We ran GGA-PBE on HZO in C2/m, no. 12 and found that its unit cell volume is 265.1 Å³, its number of atoms in the cell is 24 and its volume per atom is 11.05 Å³.

We ran PBE+U on NiHgP2O7 in C2/c, no. 15 and found that its cell volume V (Z = 4) is 617.8 Å³.

We ran r²SCAN on AlGa4Sb2As3 in Cm, no. 8 and found that its unit cell volume (20 atoms) is 502.5 Å³.

When scandium trifluoride in Cmmm, no. 65 is calculated with r2SCAN+rVV10, the unit cell volume is 598.1 Å³ and the number of atoms in the cell is 32.

We ran r²SCAN on GdGe26Si26Sb in R3m, no. 160 and found that its unit cell volume (hexagonal axes) is 3519 Å³ and its number of formula units Z is 3.

We ran PBE+D3(BJ) on copper iodide in P4/nmm, no. 129 and found that its unit cell volume is 100.6 Å³, its number of atoms in the cell is 4 and its volume per atom is 25.14 Å³.

We ran r²SCAN on Pd2V in Cmcm, no. 63 and found that its volume of the conventional unit cell is 173.3 Å³ and its number of atoms in the cell is 12.

When AuScGe in P6_3mc, no. 186 is calculated with r²SCAN, the unit cell volume (6 atoms) is 111.9 Å³.